Calculated properties

Rh2GeSb (Pmn21, No. 31) | DFT-r2SCAN | field gradient Vzz (Ge): 8.12 ×10²¹ V/m² | field gradient's asymmetry (Ge): 0.70 | quadrupole coupling size (Ge): 38.5 MHz | highest NQR line (Ge): 6.15 MHz | field gradient Vzz (Sb): -12.7 ×10²¹ V/m² | field gradient's asymmetry (Sb): 0.69
Ti3TaIr12 (P4/mmm, No. 123) | DFT-r2SCAN | field gradient Vzz (Ta): -1.46 ×10²¹ V/m² | field gradient's asymmetry (Ta): 0.00 | quadrupole coupling size (Ta): 112 MHz | highest NQR line (Ta): 24.0 MHz
ZrCuZnSn (Pmmm, No. 47) | DFT-r2SCAN | field gradient Vzz (Zr): -3.49 ×10²¹ V/m² | field gradient's asymmetry (Zr): 0.44 | quadrupole coupling size (Zr): 14.9 MHz | highest NQR line (Zr): 4.31 MHz | field gradient Vzz (Cu): 2.69 ×10²¹ V/m² | field gradient's asymmetry (Cu): 0.32
MnGa2SeS3 (P1, No. 1) | DFT-r2SCAN | field gradient Vzz (Mn): 2.05 ×10²¹ V/m² | field gradient's asymmetry (Mn): 0.69 | quadrupole coupling size (Mn): 16.4 MHz | highest NQR line (Mn): 4.56 MHz | field gradient Vzz (Se): -20.7 ×10²¹ V/m² | field gradient's asymmetry (Se): 0.70
Li2AcRhH8 (P-3m1, No. 164) | DFT-r2SCAN | field gradient Vzz (Rh): 1.86 ×10²¹ V/m² | field gradient's asymmetry (Rh): 0.00
Sr2AgGa3Al4 (P-4m2, No. 115) | DFT-r2SCAN | field gradient Vzz (Sr): -1.97 ×10²¹ V/m² | field gradient's asymmetry (Sr): 0.74 | quadrupole coupling size (Sr): 14.6 MHz | highest NQR line (Sr): 2.31 MHz | field gradient Vzz (Ag): -6.60 ×10²¹ V/m² | field gradient's asymmetry (Ag): 0.00
Ce3PN5 (I4/mcm, No. 140) | DFT-r2SCAN | field gradient Vzz (P): -1.31 ×10²¹ V/m² | field gradient's asymmetry (P): 0.07
LaAg2PuO2Se2 (P4mm, No. 99) | DFT-r2SCAN | field gradient Vzz (O): 1.27 ×10²¹ V/m² | field gradient's asymmetry (O): 0.89 | quadrupole coupling size (O): 0.788 MHz | highest NQR line (O): 0.212 MHz
TaGa (Cmcm, No. 63) | DFT-r2SCAN | field gradient Vzz (Ta): 5.55 ×10²¹ V/m² | field gradient's asymmetry (Ta): 0.29 | quadrupole coupling size (Ta): 425 MHz | highest NQR line (Ta): 90.4 MHz | field gradient Vzz (Ga): 0.39 ×10²¹ V/m² | field gradient's asymmetry (Ga): 0.84
RaCeAgSe3 (Cmcm, No. 63) | r2SCAN+rVV10 | field gradient Vzz (Ag): -2.66 ×10²¹ V/m² | field gradient's asymmetry (Ag): 0.55 | field gradient Vzz (Ra): -0.89 ×10²¹ V/m² | field gradient's asymmetry (Ra): 0.02
TlAg2PtBr8 (P-1, No. 2) | r2SCAN+rVV10 | field gradient Vzz (Tl): 17.3 ×10²¹ V/m² | field gradient's asymmetry (Tl): 0.79 | field gradient Vzz (Ag): -6.40 ×10²¹ V/m² | field gradient's asymmetry (Ag): 0.39
BaCa2MgSe4 (Cmcm) | r2SCAN+rVV10 | field gradient Vzz (Ba): -2.92 ×10²¹ V/m² | field gradient's asymmetry (Ba): 0.68 | quadrupole coupling size (Ba): 16.7 MHz | highest NQR line (Ba): 8.95 MHz | field gradient Vzz (Ca): 1.07 ×10²¹ V/m² | field gradient's asymmetry (Ca): 0.21